Calculated properties

rhombohedral YFe3IrAs12 (R-3)
functional: DFT (PBEsol)
volume of the conventional unit cell (hexagonal axes): 853.2 Å³
number of formula units Z: 3

Ba2Sr2AsSbI2 (P2/m)
functional: DFT (PBEsol)
volume of the conventional unit cell (8 atoms): 317.2 Å³

cubic Laves phase SrAl2
functional: PW91
volume of the conventional unit cell (24 atoms): 569.3 Å³

rhombohedral BaCO3 (R32)
functional: DFT-LDA
volume of the conventional unit cell (hexagonal axes, 15 atoms): 242.5 Å³
volume per atom: 16.16 Å³

Sm2Rh11 (P-3m1)
functional: DFT (PBE)
volume of the conventional unit cell: 216.8 Å³
number of formula units Z: 1

Li2Y2Zr5N8 (P-3m1)
functional: r2SCAN meta-GGA
volume of the conventional unit cell: 205.7 Å³
number of formula units Z: 1

orthorhombic Ba2SrZr3O9 (Pmm2)
functional: SevenNet-l3i5 (machine-learned potential)
volume of the conventional unit cell (Z = 1): 228.4 Å³
volume per atom: 15.23 Å³

V8O15 (P-1)
functional: r2SCAN+U
volume of the conventional unit cell: 462.3 Å³
number of formula units Z: 2
volume per atom: 10.05 Å³